Computed values

Compound  Space group  Case  Method  Remark  Result
In2Si2O7  C2/m  electrons  HSE06 with spin–orbit coupling  -  Seebeck coefficient S at T = 300 K and doping concentration 1e+18 cm⁻³ -371 μV K⁻¹; Seebeck coefficient S at T = 300 K and doping concentration 1e+19 cm⁻³ -184 μV K⁻¹; Seebeck coefficient S at T = 300 K and doping concentration 1e+20 cm⁻³ -54 μV K⁻¹
ZnSnAsP  No. 160  electron carriers  r2SCAN with spin–orbit coupling  The undoped crystal's own electrons and holes change the coefficient by 10 μV/K or more up to 10¹⁸ per cm³ at 600 K and up to 10¹⁹ at 900 K, and the second set's often at heavier doping and lower temperature too. Those values hang on the gap, and on giving electrons and holes the same relaxation time. r2SCAN usually makes a gap too narrow. HSE06 gives these bands a gap of 0.57 eV  Seebeck coefficient S at T = 300 K and doping concentration 1e+18 cm⁻³ -172 μV K⁻¹; Seebeck coefficient S at T = 300 K and doping concentration 1e+19 cm⁻³ -101 μV K⁻¹; Seebeck coefficient S at T = 300 K and doping concentration 1e+20 cm⁻³ -82 μV K⁻¹
AlB2-type HfB2  P6/mmm  holes  HSE06 with spin–orbit coupling  -  Seebeck coefficient S at T = 300 K and doping concentration 1e+18 cm⁻³ -10 μV K⁻¹; Seebeck coefficient S at T = 300 K and doping concentration 1e+19 cm⁻³ -10 μV K⁻¹; Seebeck coefficient S at T = 300 K and doping concentration 1e+20 cm⁻³ -10 μV K⁻¹; Seebeck coefficient S at T = 300 K and doping concentration 1e+21 cm⁻³ -13 μV K⁻¹
Zr3Pd4Bi2Sb2  I-42m  electrons  HSE06 with spin–orbit coupling  -  Seebeck coefficient S at T = 300 K and doping concentration 1e+18 cm⁻³ -452 μV K⁻¹; Seebeck coefficient S at T = 300 K and doping concentration 1e+19 cm⁻³ -268 μV K⁻¹; Seebeck coefficient S at T = 300 K and doping concentration 1e+20 cm⁻³ -147 μV K⁻¹; Seebeck coefficient S at T = 300 K and doping concentration 1e+21 cm⁻³ -52 μV K⁻¹
BaTa2O6  No. 55  free holes  r2SCAN with spin–orbit coupling  -  Seebeck coefficient S at T = 300 K and doping concentration 1e+18 cm⁻³ 652 μV K⁻¹; Seebeck coefficient S at T = 300 K and doping concentration 1e+19 cm⁻³ 455 μV K⁻¹; Seebeck coefficient S at T = 300 K and doping concentration 1e+20 cm⁻³ 267 μV K⁻¹; Seebeck coefficient S at T = 300 K and doping concentration 1e+21 cm⁻³ 111 μV K⁻¹
TlHPO3  No. 14  free holes  r2SCAN with spin–orbit coupling  -  Seebeck coefficient S at T = 300 K and doping concentration 1e+18 cm⁻³ 624 μV K⁻¹; Seebeck coefficient S at T = 300 K and doping concentration 1e+19 cm⁻³ 426 μV K⁻¹; Seebeck coefficient S at T = 300 K and doping concentration 1e+20 cm⁻³ 232 μV K⁻¹; Seebeck coefficient S at T = 300 K and doping concentration 1e+21 cm⁻³ 71 μV K⁻¹
TbS2  P21/c  holes  r2SCAN with spin–orbit coupling  The undoped crystal's own electrons and holes change the coefficient by 10 μV/K or more up to 10¹⁸ per cm³ at 600 K and up to 10¹⁹ at 900 K, and the second set's often at heavier doping and lower temperature too. Those values hang on the gap, and on giving electrons and holes the same relaxation time. r2SCAN usually makes a gap too narrow. In the DFT code and without spin-orbit coupling, HSE06 gives these bands a gap of 1.06 eV  Seebeck coefficient S at T = 300 K and doping concentration 1e+18 cm⁻³ 579 μV K⁻¹; Seebeck coefficient S at T = 300 K and doping concentration 1e+19 cm⁻³ 381 μV K⁻¹; Seebeck coefficient S at T = 300 K and doping concentration 1e+20 cm⁻³ 188 μV K⁻¹; Seebeck coefficient S at T = 300 K and doping concentration 1e+21 cm⁻³ 32 μV K⁻¹
Bi(BF4)3  No. 176  electron carriers  r2SCAN with spin–orbit coupling  The electrons are so heavy that they may hop rather than move in bands, which the calculation assumes  Seebeck coefficient S at T = 300 K and doping concentration 1e+18 cm⁻³ -770 μV K⁻¹; Seebeck coefficient S at T = 300 K and doping concentration 1e+19 cm⁻³ -572 μV K⁻¹; Seebeck coefficient S at T = 300 K and doping concentration 1e+20 cm⁻³ -372 μV K⁻¹; Seebeck coefficient S at T = 300 K and doping concentration 1e+21 cm⁻³ -168 μV K⁻¹
Ge4SiS6  No. 9  electron carriers  HSE06 with spin–orbit coupling  -  Seebeck coefficient S at T = 300 K and doping concentration 1e+18 cm⁻³ -575 μV K⁻¹; Seebeck coefficient S at T = 300 K and doping concentration 1e+19 cm⁻³ -377 μV K⁻¹; Seebeck coefficient S at T = 300 K and doping concentration 1e+20 cm⁻³ -184 μV K⁻¹; Seebeck coefficient S at T = 300 K and doping concentration 1e+21 cm⁻³ -51 μV K⁻¹
LiY3Si2O8F2  No. 15  free holes  r2SCAN with spin–orbit coupling  The holes are so heavy that they may hop rather than move in bands, which the calculation assumes  Seebeck coefficient S at T = 300 K and doping concentration 1e+18 cm⁻³ 718 μV K⁻¹; Seebeck coefficient S at T = 300 K and doping concentration 1e+19 cm⁻³ 520 μV K⁻¹; Seebeck coefficient S at T = 300 K and doping concentration 1e+20 cm⁻³ 322 μV K⁻¹
BaZrF6  No. 67  free holes  HSE06 with spin–orbit coupling  -  Seebeck coefficient S at T = 300 K and doping concentration 1e+18 cm⁻³ 680 μV K⁻¹; Seebeck coefficient S at T = 300 K and doping concentration 1e+19 cm⁻³ 483 μV K⁻¹; Seebeck coefficient S at T = 300 K and doping concentration 1e+20 cm⁻³ 291 μV K⁻¹; Seebeck coefficient S at T = 300 K and doping concentration 1e+21 cm⁻³ 132 μV K⁻¹
LaAl(BO3)2  No. 148  electron carriers  HSE06 with spin–orbit coupling  -  Seebeck coefficient S at T = 300 K and doping concentration 1e+18 cm⁻³ -720 μV K⁻¹; Seebeck coefficient S at T = 300 K and doping concentration 1e+19 cm⁻³ -522 μV K⁻¹; Seebeck coefficient S at T = 300 K and doping concentration 1e+20 cm⁻³ -327 μV K⁻¹; Seebeck coefficient S at T = 300 K and doping concentration 1e+21 cm⁻³ -150 μV K⁻¹